Q: What does DFT-LDA give for CsCl-type IrGa in Pm-3m?
A: The volume of the unit cell is 26.94 Å³ and the number of atoms in the cell is 2.

Task: estimate the PET-OMat-S (machine-learned potential) result for YSc$_2$Pb$_4$ intermetallic in Immm, orthorhombic (remark: doubtful: it relaxed to a cell whose proportions differ from the given one's by over 8%).
Answer: volume of the unit cell 395.7 Å³, number of atoms in the cell 14 and volume per atom 28.26 Å³